DFT results

Within PBEsol+DMFT, L10 NiFe (under +2.25% shear between [001] and [110]) is found to have a largest lasting moment of a d shell in the paramagnet of 2.077 μB and a largest instantaneous moment of a d shell of 2.498 μB.

Fe$_5$Co$_2$ (C2/m) was studied in PBEsol+DMFT, where its largest lasting moment of a d shell in the paramagnet equals 1.996 μB and its largest instantaneous moment of a d shell equals 2.448 μB.